DFT results

r²SCAN gives TaMoB2 (Amm2) a cell volume V (8 atoms) of 86.00 Å³ and a volume per atom of 10.75 Å³. PBE+D3(BJ) gives hexagonal Li3Cl2Br (P-6m2, hexagonal) a unit-cell volume (Z = 1) of 104.7 Å³ and a volume per atom of 17.46 Å³.